Simulation summary

When Re8RuOs (C2) is calculated with DFT-r2SCAN, the magnetic moment per formula unit is 0.00 μB.

When Pa₂CS₃ (Ibam) is calculated with r2SCAN+rVV10, the magnetic moment per formula unit is 0.00 μB.

We ran r2SCAN+rVV10 on UIn₂TlBr₈ (P2/m) and found that its magnetic moment per formula unit is 1.84 μB.

We ran DFT-r2SCAN on Cu2HgIn2S5 (Cm) and found that its magnetic moment per formula unit is 0.00 μB.

We ran DFT-r2SCAN on PaLuO₄ (R3̄m) and found that its magnetic moment per formula unit is 0.00 μB.

We ran r2SCAN+rVV10 on Li₃GeS (R3̄m) and found that its magnetic moment per formula unit is 0.00 μB.

When Pd₅TiMg₄ (P4/mmm) is calculated with DFT-r2SCAN, the magnetic moment per formula unit is 0.00 μB.

When TiMgCu₂O₄ (C2/m) is calculated with r2SCAN+U, the magnetic moment per formula unit is 0.00 μB.

When Sc7In3S12 (P-1) is calculated with r2SCAN+rVV10, the magnetic moment per formula unit is 0.00 μB.

We ran DFT-r2SCAN on CsDyZnTe3 (Cmcm) (remark: 4f moments left out) and found that its magnetic moment per formula unit is 0.00 μB.

We ran DFT-r2SCAN on BiTh₂ (I4/mmm) and found that its magnetic moment per formula unit is 0.00 μB.

We ran r2SCANh on tolbachite (CuCl2) (C2/m) and found that its magnetic moment per formula unit is 0.00 μB.